First-principles data

compound & symmetry & method & result \\
\hline
TiZrS4 & P-3m1 & PBE+D3(BJ) & cell volume V 239.1 Å³; number of formula units Z 2; volume per atom 19.93 Å³ \\
YNb4Mn2Fe6 & P6/mmm & r²SCAN & cell volume V (13 atoms) 194.6 Å³ \\
V3Cr12Ni8B6 & Fm-3m & GGA-PBE & cell volume V (116 atoms) 1203 Å³ \\
ScMg3 & P6_3/mmc & DFT-LDA & unit cell volume (8 atoms) 171.6 Å³ \\
TiMoN2 & P-6m2 & optB88-vdW & unit cell volume 39.75 Å³; number of formula units Z 1 \\
SrIr2Ge2 & I4/mmm & GGA-PBEsol & unit-cell volume (Z = 2) 185.8 Å³ \\
GeSi3 & R-3m & revTPSS & volume of the conventional unit cell (hexagonal axes) 264.5 Å³; number of formula units Z 3 \\
SnSiO4 & Pmn2_1 & rigid-ion Morse (force field) & unit-cell volume 121.5 Å³; number of formula units Z 2 \\
CdPbSSe & R3m & SevenNet-0 (machine-learned potential) & unit cell volume (hexagonal axes, 12 atoms) 302.4 Å³ \\
Cr6N & P-31m & MACE-MPA-0 (machine-learned potential) & conventional cell volume (7 atoms) 78.23 Å³ \\
Pd & Fm-3m & AM05 & unit cell volume 57.89 Å³; number of atoms in the cell 4 \\
LiAuCl2 & R-3m & r²SCAN+rVV10 & cell volume (hexagonal axes, 12 atoms) 246.8 Å³ \\
Ti2Pt3Al8 & P4/mmm & r²SCAN & cell volume V (13 atoms) 219.1 Å³ \\
Pb2CdPuO6 & C2/m & r²SCAN & unit-cell volume (20 atoms) 310.2 Å³; volume per atom 15.51 Å³ \\
Li2TiGeO5 & P1 & r²SCAN+rVV10 & unit cell volume (9 atoms) 111.5 Å³ \\
CoGe & F-43m & SevenNet-l3i5 (machine-learned potential) & conventional cell volume (Z = 4) 140.3 Å³ \\
C10H12N2 & P2_1/c & r²SCAN+rVV10 & cell volume V (48 atoms) 401.2 Å³ \\
B1 SrSe & - & GGA-PBEsol & volume of the unit cell 239.0 Å³; number of formula units Z 4; volume per atom 29.88 Å³ \\
In3AlP3As & R3m & HSE & unit cell volume (hexagonal axes) 599.3 Å³; number of atoms in the cell 24 \\
CsLuI3 & P6_3/mmc & r²SCAN+rVV10 & conventional cell volume (10 atoms) 407.3 Å³; volume per atom 40.73 Å³ \\
Mo5Si2 & P1 & r²SCAN & unit cell volume 1121 Å³; number of formula units Z 11 \\
CdZn5S6 & Pmm2 & PET-OMAD-S (machine-learned potential) & unit cell volume (12 atoms) 240.6 Å³ \\
SrPo & Fm-3m & r²SCAN & unit cell volume 322.4 Å³; number of formula units Z 4 \\
ZrNF & P2_1/c & r²SCAN & unit cell volume 152.0 Å³; number of formula units Z 4; volume per atom 12.67 Å³ \\